First-principles data

Calculations on orthorhombic CdZnTeSe (I212121, no. 24) with r2SCAN+rVV10 shifted to the HSE06 gap yield a na(589 nm) of 2.86, an index of refraction along b at a wavelength of 589 nm of 2.87 and an index of refraction for c-polarized light (589 nm) of 2.89.
Calculations on monoclinic Li2AgCuF6 (P21/c, no. 14) with r2SCAN+U yield an E_hull of 34 meV atom⁻¹ and a density ρ of 4.46 g/cm^3.
Calculations on cubic Ru2MnSn (Fm-3m, no. 225) with r2SCAN meta-GGA yield a reflectance dip wavelength of 400 nm and a reflectivity at the dip of 48 %.
With r2SCAN meta-GGA, we obtain for orthorhombic Ni4AuZn3 (Pmma, no. 51) a ρ × λ (worst axis) of 14.5 ×10⁻¹⁶ Ω m².
Calculations on kesterite Cu2ZnSnS4 with HSE06 hybrid DFT yield a calculated minimum vertical band gap of 1.485 eV.
Calculations on ZnGa2O4(110) [Fd-3m] deposited on Mg2GeO4(110) [Fd-3m] with r2SCAN+rVV10 yield a work of separation of 4.23 J m⁻², a shortest nearest-neighbour distance across the interface of 1.77 Å and an interface dipole of 0.446 eV.
With HSEsol, we obtain for hexagonal Ir6Ge2Si (P-6, no. 174) a mean atomic volume of 14.1 Å³ per atom.
Calculations on rhombohedral Cd3Be5Te8 (R3m, no. 160) with GGA-PBEsol yield a mean atomic volume of 26.4 Å³ per atom.
Calculations on CS2 (P42/mnm) (at 1.5 GPa) with HSE06+D3(BJ) yield a calculated minimum vertical band gap of 3.471 eV.
With r2SCAN meta-GGA, we obtain for monoclinic IrPd8Pt2 (C2/m, no. 12) a magnetic moment at the Ir site of 1.06 Bohr magnetons and a magnetic moment at the Pt site of 0.36 Bohr magnetons.
Calculations on tetragonal HfNi2Si2 (I4/mmm, no. 139) (P = 20 GPa) with GGA-PBEsol yield a mean atomic volume of 12.1 Å³ per atom.
Calculations on an Al-on-Zn substitution (Al_Zn) (site 1 of 3) in tetragonal RhPd4Zn5 (P4/mmm, no. 123) (on 1 of 20 sublattice sites) with HSE06 hybrid DFT (remark: doubtful: it includes the strain energy of another functional's geometry) yield a substitution energy of -0.68 eV.
With r2SCAN meta-GGA, we obtain for trigonal TaNbGaB (P-3m1, no. 164) a density of electronic states at εF of 0.22 per eV per atom.
Calculations on tetragonal Th2SbON (I-4m2, no. 119) with r2SCAN meta-GGA yield a dE_g/dP of -2.5 meV/GPa, a calculated slope of Eg versus the natural logarithm of volume of 0.26 eV, a calculated volume deformation potential of the minimum direct band gap of 0.37 eV and a bulk modulus under hydrostatic loading of 103 GPa.
Calculations on monoclinic Cs2Zn2O3 (C2/m, no. 12) with r2SCAN meta-GGA yield a principal EFG component Vzz at the Cs site of -10.4 ×10²¹ V/m², an EFG asymmetry parameter η at the Cs site of 0.31, a magnitude of e²qQ/h at the Cs site of 0.864 MHz, a position of the highest-frequency peak in the cesium NQR spectrum of 0.183 MHz, a principal EFG component Vzz at the Zn site of 6.19 ×10²¹ V/m² and an EFG asymmetry parameter η at the Zn site of 0.26.
Calculations on monoclinic La4Ni2Au5 (P2/m, no. 10) with r2SCAN meta-GGA yield a La 5d partial density of states at the Fermi level per eV per La atom of 1.03, a La 4f partial density of states at the Fermi level per eV per La atom of 0.11, a Ni 3d partial density of states at the Fermi level per eV per Ni atom of 0.50 and an Au 5d partial density of states at the Fermi level per eV per Au atom of 0.065.
With r2SCAN+rVV10 with HSE06 band edges, we obtain for MgF2(100) [P42/mnm] with a GaAs(100) [F-43m] overlayer an Ev(GaAs) - Ev(MgF2) of 6.77 eV and an Ec(GaAs) - Ec(MgF2) of -1.55 eV.
With r2SCAN meta-GGA, we obtain for tetragonal Ca2TiIr3Ge4 (P-4m2, no. 115) an abs. cross section per particle volume (small sphere in water, 400–700 nm) of 22 μm²/μm³ and an abs. cross section per particle volume (small sphere in water, 700–1350 nm) of 5.7 μm²/μm³.
Calculations on the (010) face of orthorhombic AuGeTe (Pmn21, no. 31) with r2SCAN meta-GGA (remark: on (010), O next to Te, H to Au) yield a dissociation barrier of adsorbed H2O (r2SCAN) of 2.09 eV, a H2O dissociation barrier starting from the gas-phase molecule at the r2SCAN level of 1.97 eV, a r2SCAN energy of H2O fragments coadsorbed on neighboring sites of 1.90 eV and an energy of the H2O dissociation transition state with the r2SCAN functional of 1.97 eV.
With r2SCAN+rVV10, we obtain for triclinic C14H10BrNO2 (P-1, no. 2) a closest C–H contact distance of 1.08 Å, a closest C–O contact distance of 1.21 Å, a closest C–C contact distance of 1.37 Å, a closest C–N contact distance of 1.37 Å and a closest C–Br contact distance of 1.90 Å.
With r2SCAN shifted to the HSE06 gap, we obtain for MgCoIO6 (P312) a refractive index in the long-wavelength limit of 2.01, a clamped-ion dielectric permittivity ε(∞) of 4.03, a real part of the complex refractive index at 589 nm of 2.05, a long-wavelength birefringence of 0.189, a birefringence at a wavelength of 589 nm of 0.211 and a Vd of 31.
Calculations on tetragonal MgIn8 (I4/mmm, no. 139) with r2SCAN meta-GGA yield a ħω_p of 7.79 eV, a √⟨v_F²⟩ of 12.2 ×10⁵ m/s, an electrical resistivity times electron MFP of 10.5 ×10⁻¹⁶ Ω m², a lowest Drude plasma frequency of 7.74 eV, a plasma frequency along the direction where it is highest of 7.89 eV and a best-axis ρλ of 10.2 ×10⁻¹⁶ Ω m².
With r2SCAN meta-GGA, we obtain for hexagonal Ba2Ag3In6 (P-62m, no. 189) a mean atomic volume of 27.8 Å³ per atom.
With r2SCAN with HSE06 band edges, we obtain for a B-on-Si substitution (B_Si) in 21R-SiC (R3m, no. 160) (Wyckoff site 3a, (x, y, z) = (0, 0, 0.24), atomic chemical potentials minimizing the defect formation energy) (remark: further charges may be stable) an E_form (EF at midgap) of 1.62 eV.
Calculations on a-Si8Sb22Te63Se7 with r2SCAN with HSE06's shift (remark: a learned potential made the glass; this method failed a lab check: Tauc gap, between like materials) yield a calculated Eg (Tauc) of 0.797 eV.
With r2SCAN meta-GGA, we obtain for trigonal Ca3Pt2Zn2As4 (P-3m1, no. 164) an abs. cross section per particle volume (small sphere in water, 400–700 nm) of 13 μm²/μm³ and an abs. cross section per particle volume (small sphere in water, 700–1350 nm) of 7.2 μm²/μm³.
Calculations on hexagonal Sc3IrZn3Ge2 (P-62m, no. 189) with r2SCAN meta-GGA yield an unscreened Drude plasma frequency ħω_p of 3.12 eV, an energy of the lowest-lying plasmon of 15.34 eV, an αs (opaque sample) of 48 %, a visible light transmittance of a 10 nm film of 30 %, a width of the hyperbolic region of 0.00 eV and an average interband dielectric loss factor ε″ over the 800–2500 nm band of 30.
Calculations on Sn substituting for Si at the CoSi2(110)/Si(110) interface (1.59 x 10^14 cm^-2) with HSE06 hybrid DFT (remark: an idealized interface; the same calculation in r2SCAN failed its lab check) yield an electron Schottky barrier height of 0.41 eV and a SBH for holes of 0.74 eV.
Calculations on trigonal BaMnP2Se8 (P-3, no. 147) with r2SCAN+rVV10 yield a B/G of 1.43, a speed of sound (longitudinal) of 3.69 km s⁻¹, a transverse sound velocity of 2.22 km s⁻¹, an average sound velocity of 2.45 km s⁻¹, a Debye temperature TD of 251 K and a theoretical minimum κL of 0.54 W/m·K.
Calculations on In2SnSe4 (P-3m1) (temperature: 600, bands: hse06, carriers: holes, doping: 19) with AMSET without the carriers' screening of phonons (r2SCAN's bands fitted to HSE06's, with spin-orbit coupling) yield an AMSET-calculated hole mobility μh at 600 K of 2 cm²/Vs, a hole mobility μh at 600 K along the second-highest-mobility axis (AMSET) of 3 cm²/Vs, a relative contribution of polar optical phonons to hole scattering in the pure crystal at 600 K of 86 %, a polar optical phonon scattering rate of holes in the pure crystal at 600 K of 290.4 per ps, an AMSET-calculated mobility at 600 K for a hole concentration of 10¹⁹ cm⁻³ of 2 cm²/Vs and a σ (p = 10¹⁹ cm⁻³, 600 K, AMSET) of 6 S/cm.
Calculations on tetragonal MgCu2TiTe4 (I-42m, no. 121) with PET-OMat-S+D3(BJ) (machine-learned potential) yield an arithmetic mean of the Voigt and Reuss shear moduli of 9.77 GPa, an aggregate Young's modulus Y (VRH) of 27.62 GPa, an elastic tensor component C11 of 61.17 GPa, an elastic tensor component C12 of 49.30 GPa, an elastic tensor component C13 of 48.87 GPa and an elastic tensor component C33 of 64.69 GPa.
With r2SCAN meta-GGA, we obtain for monoclinic MgIn8Sn2 (C2/m, no. 12) an abs. cross section per particle volume (small sphere in water, 400–700 nm) of 8.2 μm²/μm³ and an abs. cross section per particle volume (small sphere in water, 700–1350 nm) of 2.2 μm²/μm³.